Simulation summary

r2SCAN + spin-orbit coupling gives holes in BiMg2O2(AsO4) (Cmcm, No. 63) a S at carrier concentration 1e+18 cm⁻³ and T = 600 K of 800 uV/K, a S at carrier concentration 1e+19 cm⁻³ and T = 600 K of 602 uV/K, a S at carrier concentration 1e+20 cm⁻³ and T = 600 K of 404 uV/K and a S at carrier concentration 1e+21 cm⁻³ and T = 600 K of 208 uV/K.
r²SCAN gives Dy2Rh3Ge5 (Ibam, No. 72) a Ge 4p orbital occupancy per atom of 2.7 and an occupied Ge 4p band centre relative to EF of -3.73 eV.
r2SCAN with HSE06 band edges predicts that a Fe atom occupying an Al lattice site (FeAl) in mullite-type Bi2Al4O9 (reduced coordinates (0, 0, 0.26), position 4e) has a full width at half maximum of the emission band at room temperature for electron capture at charge +1 of 0.74 eV.
r²SCAN predicts that NaAg2AlF8 (C2/m, No. 12) has an effective mass of electrons of 16.00 m0.
r²SCAN predicts that the (100) surface of LaPd2GeSb (P4/nmm) has an E_vac − EF of 4.12 eV.
r²SCAN gives Rb4RuO4 (C2/m) a ⟨q_Bader⟩(Rb) of 0.82 e, a ⟨q_Bader⟩(Ru) of 1.42 e and a ⟨q_Bader⟩(O) of -1.17 e.
r2SCAN with HSE06 band edges gives Ti vacancy in TiGeO4 (P21/c) a trap level Et − Ev (-4/-3) of 1.12 eV and a trap depth Ec − Et (-4/-3) of 2.11 eV.
r2SCAN with HSE06 band edges gives the Ca vacancy (VCa) in Ca2NbN3 (C2/c, No. 15) a N_unpaired (q = +4) of 0.00, a N_unpaired (q = +2) of 0.00, a N_unpaired (q = +1) of 1, a N_unpaired (q = 0) of 0.00 and a N_unpaired (q = -2) of 0.00.
r²SCAN gives Ti2AuC MAX phase an atomic volume of 13.8 Å3/atom.
r2SCAN, Reuss's bound at 300 K predicts that Ruddlesden-Popper Ba2ZrO4 has a r2SCAN-calculated K_Reuss at room temperature of 110.6 GPa.
r²SCAN predicts that calcium metagermanate (R-3, No. 148) has a hole effective mass in the ab plane of 3.0 m0 and a mh* along c of 5.6 m0.
r²SCAN predicts that Mg2Co3 (C2/m, No. 12) has a net magnetization of 0.97 μB per atom.